DFT results

compound & space group & case & theory & remark & result \\
\hline
Cs$_4$TaV$_3$N$_8$ & P-4m2, no. 115 & - & OFR2 & doubtful & harmonic mean of the directional hole effective masses 0.321 m_e \\
sulphur & P2$_1$/c, no. 14 & -3.6% [001] uniaxial strain & rev-vdW-DF2 & - & harmonic mean of the directional hole effective masses 1.111 m_e; strain energy 1.461 meV atom⁻¹; uniaxial tensile stress (negative in compression) -0.477 GPa \\
YSc$_2$AlN$_4$ & C2/m, no. 12 & (010) plane strained biaxially by +2% & SCAN & - & harmonic mean of the directional hole effective masses 0.416 m_e \\
CrInF$_6$ & R-3, no. 148 & - & GGA-PBEsol & doubtful & harmonic mean of the directional hole effective masses 6.778 m_e \\
cubic perovskite yttrium orthoaluminate & Pm-3m, no. 221 & - & r²SCAN & - & harmonic mean of the directional hole effective masses 0.757 m_e \\
ScSbCo$_2$O$_6$ & R3, no. 146 & - & r²SCAN & not the ground state; doubtful & harmonic mean of the directional hole effective masses 5.650 m_e \\
Ag$_2$Ga$_2$S$_3$Te & C2, no. 5 & - & GGA-PBEsol & - & harmonic mean of the directional hole effective masses 0.247 m_e; Voigt–Reuss–Hill shear modulus 19.21 GPa; Hill-averaged Young's modulus 52.34 GPa; VRH Poisson's ratio 0.362; isotropic aggregate V$_P$ 4.116 km/s \\
Sb$_2$SeS$_2$ & - & two-dimensional crystal & GGA-PBEsol & - & harmonic mean of the directional hole effective masses 0.647 m_e \\
NaAgGa$_2$Te$_4$ & I-4, no. 82 & - & GGA-PBEsol & - & harmonic mean of the directional hole effective masses 0.221 m_e; Voigt–Reuss–Hill shear modulus 8.03 GPa; Hill-averaged Young's modulus 22.47 GPa; highest Γ-point phonon frequency of the simulation cell 207.8 cm⁻¹; VRH Poisson's ratio 0.400; isotropic aggregate V$_P$ 3.061 km/s \\
Li2CdSTe & P3m1 & - & GGA-PBEsol & - & harmonic mean of the directional hole effective masses 0.351 m_e \\
SrCa2PbTe2Se2 & P2/m & - & r²SCAN & doubtful & harmonic mean of the directional hole effective masses 0.560 m_e \\
CsLiHgS$_2$ & I-4m2, no. 119 & - & r²SCAN & - & harmonic mean of the directional hole effective masses 0.663 m_e \\
Rb$_2$SeCl$_4$IBr & I4mm, no. 107 & - & GGA-PBEsol & doubtful & harmonic mean of the directional hole effective masses 1.107 m_e \\
SrSiOSe$_2$ & P2$_1$2$_1$2$_1$, no. 19 & - & GGA-PBEsol & - & harmonic mean of the directional hole effective masses 0.803 m_e \\
Hf$_4$ZrS$_{10}$ & C2/m, no. 12 & - & r2SCAN+D3(BJ) & - & harmonic mean of the directional hole effective masses 0.784 m_e \\
arsenic pentachloride & C2/m, no. 12 & pressurized to 2 GPa & rev-vdW-DF2 & doubtful & harmonic mean of the directional hole effective masses 1.371 m_e \\
Li3NbO4 & I-42m & on the lattice of Li3VO4 & GGA-PBEsol & doubtful & harmonic mean of the directional hole effective masses 2.550 m_e \\
NaGaCr2O8 & C2/m & +3.6% biaxial strain in the (100) plane & r²SCAN & doubtful & harmonic mean of the directional hole effective masses 2.268 m_e \\
hcp Ar & P63/mmc & - & HISS & doubtful & harmonic mean of the directional hole effective masses 3.648 m_e \\
Ca$_3$PbS$_4$ & P4/mmm, no. 123 & - & r²SCAN & - & harmonic mean of the directional hole effective masses 0.192 m_e \\
SiSbH & P3m1 & - & r2SCAN+rVV10 & - & harmonic mean of the directional hole effective masses 0.215 m_e \\
TiP$_2$O$_6$F$_2$ & P-3m1, no. 164 & - & rVV10 & doubtful & harmonic mean of the directional hole effective masses 1.970 m_e \\
SiF2O3S2 & P3121 & - & r2SCAN+D3(BJ) & doubtful & harmonic mean of the directional hole effective masses 4.665 m_e \\
Tl$_2$SBr$_3$Cl$_3$ & Fmm2, no. 42 & - & r²SCAN & doubtful & harmonic mean of the directional hole effective masses 1.671 m_e \\